DFT results

DFT-PBEsol gives MnCo5Ga6 [Immm] a unit cell volume of 278.3 Å³ and a number of atoms in the cell of 24. OFR2 gives tantalum diarsenide [P6_222, #180] a unit cell volume of 149.1 Å³ and a number of formula units Z of 3. DFT (LDA) gives Ru3Ge [C2/m, #12] a cell volume (16 atoms) of 212.0 Å³. HSEsol predicts that Be16Mg7Bi2Te23 [P1, #1] has a volume of the unit cell of 1228 Å³ and a number of atoms in the cell of 48. PET-OMAD-S (machine-learned potential) gives Ti4P5 [I4/m, #87] a conventional cell volume (Z = 2) of 282.5 Å³ and a volume per atom of 15.69 Å³. DFT-PBEsol predicts that ZrMgLi2Se2S2 [P2/m, #10] has a unit cell volume of 149.9 Å³ and a number of atoms in the cell of 8. DFT-PBEsol predicts that chromium tetraboride [Pnnm, #58] has a unit cell volume of 72.09 Å³ and a number of atoms in the cell of 10. vdW-DF2 predicts that AgCuCs4As2 [C2/m, #12] has a unit cell volume of 628.4 Å³ and a number of atoms in the cell of 16.